DFT results

TiTaRuAl5 [P4/mmm] | DFT-PBEsol | enthalpy of formation -0.29 eV per atom
trigonal Ba3SrCu4 [P3m1] | r2SCAN+rVV10 | enthalpy of formation -0.02 eV per atom